First-principles data

r²SCAN+rVV10 predicts that NiSe2 [P-3m1] has a magnetic moment of 0.00 μB/formula unit.
PBE+U predicts that CuFeV2O6 (copper iron vanadium oxide) [R3, no. 146] (remark: another spin order may be lower) has a magnetic moment of 7.0 μB/formula unit.
GGA-PBEsol predicts that Co4Al3GaGe4 (cobalt aluminum gallium germanide) [I4mm, no. 107] (remark: another spin order may be lower) has a magnetic moment of 1.66 μB/formula unit.
DFT-LDA predicts that intermetallic HfCo2In [Fm-3m, no. 225] (remark: other calculations of this phase find no net moment) has a magnetic moment of 0.91 μB/formula unit.